tetragonal ScAlN<sub>2</sub> (#123) by SCAN => cell volume V 40.11 Å³, number of formula units Z 1
rhombohedral NiCu (#166) by HSE06 hybrid DFT => volume of the unit cell (hexagonal axes) 138.3 Å³, number of atoms in the cell 12, volume per atom 11.52 Å³
cubic InB<sub>3</sub>P<sub>4</sub> (#215) by DFT (PBEsol) => volume of the unit cell 116.9 Å³, number of formula units Z 1
hexagonal MoSbBr (#187) by PBE+D3(BJ) => unit cell volume 129.6 Å³, number of atoms in the cell 6
tetragonal Mg<sub>2</sub>CdZnS<sub>4</sub> (#99) by PET-OMAD-S (machine-learned potential) => volume of the conventional unit cell (8 atoms) 141.5 Å³
orthorhombic C<sub>2</sub>Cl<sub>4</sub>N<sub>3</sub>P (#63) by PET-OMat-S+D3(BJ) (machine-learned potential) => unit cell volume (40 atoms) 781.4 Å³, volume per atom 19.53 Å³
Gd3BiMo6O24 (P1) by r2SCAN meta-GGA => conventional cell volume (Z = 1) 472.6 Å³
orthorhombic BeTl<sub>2</sub>SnTe<sub>4</sub> (#42) by DFT (PBEsol) => volume of the conventional unit cell (96 atoms) 2796 Å³
orthorhombic Ca<sub>3</sub>Pd<sub>2</sub>Zn<sub>9</sub> (#71) by r2SCAN meta-GGA => cell volume V (28 atoms) 502.9 Å³, volume per atom 17.96 Å³
rhombohedral Po<sub>3</sub>P<sub>2</sub> (#166) by DFT-LDA => unit-cell volume (hexagonal axes, 15 atoms) 404.8 Å³
half-Heusler yttrium palladium bismuthide by PET-OMAD-S (machine-learned potential) => volume of the conventional unit cell (12 atoms) 291.0 Å³
hexagonal NbTaGa (#194) by r2SCAN meta-GGA => volume of the conventional unit cell (Z = 2) 101.0 Å³
tetragonal PaB<sub>2</sub>O<sub>5</sub> (#141) by r2SCAN meta-GGA => volume of the unit cell 411.2 Å³, number of formula units Z 4
Ga4PAsSb2 (P-4m2) by HISS+SOC => cell volume (8 atoms) 196.7 Å³
PrAcN2 (Pna21) by r2SCAN meta-GGA => volume of the unit cell 367.7 Å³, number of formula units Z 4
rhombohedral Y<sub>3</sub>ZrFe<sub>8</sub> (#160) by r2SCAN meta-GGA => unit cell volume (hexagonal axes, Z = 3) 581.8 Å³, volume per atom 16.16 Å³
B19 TiPt (Pmma) by PET-OMat-S (machine-learned potential) => volume of the conventional unit cell (4 atoms) 62.67 Å³
Sr3MoSe6 (C2/m) by PET-MAD-S 1.6 (machine-learned potential) => conventional cell volume 596.7 Å³, number of atoms in the cell 20, volume per atom 29.84 Å³
monoclinic GeSiN<sub>2</sub>O (#8) by PET-OMat-S (machine-learned potential) => unit cell volume (10 atoms) 131.5 Å³
hexagonal GaSc<sub>5</sub>N<sub>6</sub> (#187) by r2SCAN meta-GGA => unit-cell volume 157.3 Å³, number of formula units Z 1
rhombohedral Na<sub>4</sub>Sb<sub>4</sub>Se<sub>7</sub>S (#160) by PET-OMat-S (machine-learned potential) => volume of the unit cell (hexagonal axes) 1252 Å³, number of formula units Z 3, volume per atom 26.09 Å³
tetragonal Cs<sub>2</sub>AgBiI<sub>4</sub>Br<sub>2</sub> (#139) by DFT (PBEsol) => cell volume V 799.4 Å³, number of atoms in the cell 20
monoclinic TaW<sub>2</sub>Nb (#12) by HSE06 hybrid DFT => unit cell volume 133.5 Å³, number of formula units Z 2
monoclinic Ca<sub>3</sub>Ga<sub>2</sub>Sn<sub>4</sub> (#12) by r2SCAN meta-GGA => unit-cell volume (18 atoms) 486.4 Å³
monoclinic tin(IV) sulfide (#4) by r2SCAN meta-GGA => unit-cell volume 359.8 Å³, number of formula units Z 4
rhombohedral LiAuCl<sub>2</sub> (#166) by SevenNet-0 (machine-learned potential) => cell volume (hexagonal axes, Z = 3) 234.9 Å³, volume per atom 19.57 Å³
rhombohedral CsBaLa<sub>3</sub>Sb<sub>2</sub>Se<sub>3</sub> (#160) by HSE06 hybrid DFT => volume of the conventional unit cell (hexagonal axes, 30 atoms) 1089 Å³
tetragonal Cs<sub>5</sub>CuO<sub>2</sub>Te (#123) by OFR2 => cell volume V (Z = 1) 327.8 Å³
inverse spinel NFO (#74) by DFT (PBE) => volume of the unit cell 289.5 Å³, number of atoms in the cell 28, volume per atom 10.34 Å³
tetragonal SrGaAl (#129) by r2SCAN meta-GGA => cell volume (Z = 2) 149.1 Å³
hexagonal Mg<sub>2</sub>CdZn<sub>3</sub> (#194) by r2SCAN meta-GGA => unit cell volume 209.5 Å³, number of atoms in the cell 12
B11 TiAu (P4/nmm) by r²SCAN+rVV10 => conventional cell volume 66.52 Å³, number of formula units Z 2